Task: estimate the DFT (PBE) result for ordered CdS₀.₅Se₀.₅ [R3̄m, No. 166].
Answer: volume of the unit cell (hexagonal axes) 268.8 Å³, number of atoms in the cell 12 and volume per atom 22.40 Å³

Q: What does DFT (r2SCAN) give for FeSc8V7O32 [P1]?
A: The volume of the unit cell (Z = 1) is 496.8 Å³.

Q: What does MACE-MPA-0 (machine-learned potential) give for UGeS [I4/mmm, No. 139]?
A: The conventional cell volume (12 atoms) is 237.4 Å³.

Task: estimate the DFT (PBEsol) result for Mg3LaY2Ag3 [Amm2].
Answer: unit cell volume (18 atoms) 423.6 Å³

Task: estimate the DFT (PBEsol) result for CuAu-ordered Ga₂PAs [P4̄m2, No. 115].
Answer: unit cell volume 85.33 Å³ and number of formula units Z 1

Task: estimate the HSEsol result for D022 tantalum trialuminide.
Answer: cell volume V (Z = 2) 123.1 Å³

Q: What does DFT (r2SCAN) give for Cs₂RbLuF₆ [P2₁/c, No. 14]?
A: The volume of the unit cell (Z = 2) is 436.6 Å³.

Q: What does DFT (r2SCAN) give for KNa2Sb [Fm-3m]?
A: The volume of the conventional unit cell is 459.4 Å³ and the number of formula units Z is 4.